r²SCAN+U gives Mn2F5 in Pc a ρ<sub>calc</sub> of 2.79 g/cm^3 and an energy relative to competing phases of 88 meV per atom. As measured, Mn2F5 (phase not stated) has a density of 3.93 g/cm³ (powder, X-ray density from the cell, X-ray diffraction).